{"formula": "ZrCo3Al2", "sg": "P4/mmm", "xc": "r2SCAN", "net moment [μB/atom]": 0.00}
{"formula": "TiZn2Al", "sg": "P4/mmm", "xc": "r2SCAN", "net moment [μB/atom]": 0.00}
{"formula": "ThOTe", "sg": "P4/nmm", "xc": "r2SCAN", "electron density of states mass [m_e]": 0.84, "effective density of conduction states at 300 K [per cm³]": 1.9e+19, "distance to the next conduction band [eV]": 0.50, "hole mass [m_e]": 0.44, "hole density of states mass [m_e]": 1.1, "effective density of valence states at 300 K [per cm³]": 2.7e+19}
{"formula": "(100) CuAsSe surface", "sg": "Pbcn", "case": "terminated by CuSe over As", "xc": "r2SCAN", "surface energy [J/m2]": 0.35}
{"formula": "Ru3AuAl4", "sg": "Pmmm", "xc": "PBEsol", "lowest optical phonon at the zone centre (negative if imaginary) [cm⁻¹]": 94.57, "electron-phonon coupling constant λ": 0.103, "electrons' mean free path at 300 K [nm]": 39.46}
{"formula": "Ca6Sn2ON", "sg": "Fm-3m", "xc": "r2SCAN", "plasma energy [eV]": 2.9, "root mean square Fermi speed [×10⁶ m/s]": 0.40, "coupling weighted logarithmic mean phonon energy [meV]": 17, "coupling weighted root mean square phonon energy [meV]": 23, "lambda times mean square phonon energy [meV²]": 120, "phonon energy below which half of lambda lies [meV]": 17}
{"formula": "Na2Ba2UO2S4", "sg": "P-1", "xc": "r2SCAN", "elastic constant (C44) [GPa]": 25.6, "elastic constant (C55) [GPa]": 24.7, "elastic constant (C66) [GPa]": 17.6, "elastic constant (C14) [GPa]": -4.3, "elastic constant (C15) [GPa]": -1.7, "elastic constant (C16) [GPa]": 1.6}
{"formula": "ScRuAl", "sg": "Cmcm", "xc": "r2SCAN", "volume [Å³/atom]": 16.6}
{"formula": "ScCoNiIn", "sg": "F-43m", "xc": "r2SCAN", "shear modulus [GPa]": 73.1, "Young's modulus [GPa]": 183, "Poisson ratio": 0.25, "density [g/cm³]": 7.55, "hydrostatic bulk modulus [GPa]": 123, "universal anisotropy index": 0.39}
{"formula": "CsKAg2Te2", "sg": "P-3m1", "xc": "PBEsol", "volume [Å³/atom]": 33.3}
{"formula": "PtAg", "sg": "Pmmn", "xc": "r2SCAN", "resistivity times mean free path along worst axis [×10⁻¹⁶ Ω m²]": 14.0}
{"formula": "Sb2B3P4As", "sg": "R3m", "xc": "vdW-DF-C09", "remark": "doubtful: it includes the strain energy of another functional's geometry", "energy of formation [eV/atom]": 0.14}